When Mg₃Hg₂Se₅ in C2, no. 5 is calculated with r²SCAN+rVV10, the volume of the unit cell (20 atoms) is 542.6 Å³. We ran PET-OMAD-S (machine-learned potential) on MgNb₂B₆ in P6/mmm, no. 191 and found that its volume of the unit cell (Z = 1) is 82.17 Å³.